At the hybrid DFT (HSE06) level, NaTaOCl4 (space group C2) shows a calculated layer band gap of 4.19 eV.
According to hybrid DFT (HSE06), monoclinic Al(OH)3 (space group P21/c) has a calculated layer band gap of 6.20 eV.
According to hybrid DFT (HSE06), orthorhombic Pb15TiO17 (space group Pmm2) has a calculated layer band gap of 3.59 eV.
At the hybrid DFT (HSE06) level, RbNbOBr4 (space group C2) shows a calculated layer band gap of 2.88 eV.
At the r2SCAN+rVV10 level, monoclinic W2TeSe3 (space group Pm) shows a calculated layer band gap of 0.14 eV, a calculated layer least direct gap of 0.32 eV and a calculated layer band gap with spin-orbit coupling of 0.08 eV.
According to hybrid DFT (HSE06), monoclinic NaUO3Cl (space group P21/m) has a calculated layer band gap of 3.87 eV.
At the hybrid DFT (HSE06) level, triclinic ScPSe4 (space group P-1) shows a calculated layer band gap of 2.12 eV.
At the hybrid DFT (HSE06) level, SnGeTe2 (space group Pnma) shows a calculated layer band gap of 1.96 eV.
At the hybrid DFT (HSE06) level, C7H3NO4Pb (space group P21/c) shows a calculated layer band gap of 4.17 eV.
According to hybrid DFT (HSE06), MnGaSe3 (space group C2/m) has a calculated layer band gap of 0.94 eV.
At the r2SCAN+rVV10 level, orthorhombic K(H2S)(SH) (space group Cmc21) shows a calculated layer band gap of 4.58 eV and a calculated layer least direct gap of 4.59 eV.
According to r2SCAN+rVV10, FeS (space group P4/nmm) has a calculated layer band gap of 0.69 eV.
According to hybrid DFT (HSE06), monoclinic PtGeS4 (space group P2/m) has a calculated layer band gap of 2.07 eV.
At the r2SCAN+rVV10 level, monoclinic C5H2N2O6U (space group C2/c) shows a calculated layer band gap of 2.49 eV, a calculated layer least direct gap of 2.57 eV and a calculated layer band gap with spin-orbit coupling of 2.29 eV.
According to hybrid DFT (HSE06), SbAtBr2 (space group C2/m) has a calculated layer band gap of 2.72 eV.